{"formula": "ZrTi3Ni4Ge4", "sg": "No. 215", "xc": "r2SCAN+rVV10", "volume of the conventional unit cell [Å³]": 182.1, "number of formula units Z": 1}
{"formula": "Rb2NiBr4Cl2", "sg": "I4/mmm", "xc": "PBEsol", "volume of the unit cell (18 atoms) [Å³]": 500.7}
{"formula": "Li3PO4", "sg": "I-42m", "xc": "PET-OMat-S (machine-learned potential)", "unit cell volume [Å³]": 158.1, "number of formula units Z": 2}
{"formula": "SnSi3", "sg": "No. 160", "xc": "GFN1-xTB (tight binding)", "unit cell volume (hexagonal axes) [Å³]": 584.7, "number of formula units Z": 6}